formula & space group & method & result \\
\hline
LiSiB & F$\bar{4}$3m & DFT (r2SCAN) & cell volume 124.4 Å³; number of atoms in the cell 12 \\
BaZn$_3$O$_4$ & Cmmm & DFT (r2SCAN) & cell volume V 248.8 Å³; number of atoms in the cell 16; volume per atom 15.55 Å³ \\
CuInSnGeAs$_4$ & I$\bar{4}$ & DFT (r2SCAN) & cell volume 397.6 Å³; number of atoms in the cell 16 \\
Mg$_6$RhCu$_5$ & Cmmm & DFT (r2SCAN) & unit cell volume 362.2 Å³; number of formula units Z 2 \\
Rb2Sn2O3 & I213 & DFT (PBE) & unit cell volume 686.3 Å³; number of formula units Z 4; volume per atom 24.51 Å³ \\
Sc$_3$BN & R$\bar{3}$m & DFT (r2SCAN) & cell volume (hexagonal axes, Z = 12) 905.4 Å³ \\
GaAsSSe$_3$ & P1 & optB88-vdW & unit-cell volume 158.0 Å³; number of formula units Z 1 \\
ThCuGa & I4$_1$md & DFT (PBEsol) & volume of the unit cell 246.2 Å³; number of formula units Z 4 \\
B2 RuAl & Pm$\bar{3}$m & DFT-LDA & cell volume 25.88 Å³; number of formula units Z 1; volume per atom 12.94 Å³ \\
AgCu$_4$PtSn$_2$ & Pmm2 & DFT (PBEsol) & unit cell volume 119.6 Å³; number of formula units Z 1 \\
Hf$_3$Bi$_2$ & R$\bar{3}$m & PET-OMat-S (machine-learned potential) & conventional cell volume (hexagonal axes) 769.6 Å³; number of formula units Z 6 \\
Mg$_6$TeS$_5$ & Pm & DFT (PBEsol) & unit cell volume 289.3 Å³; number of atoms in the cell 12 \\